{"compound": "Ga1 In1 P1 Sb1", "space_group": "P222_1", "method": "optPBE-vdW", "volume of the unit cell [Å³]": 227.8, "number of formula units Z": 2}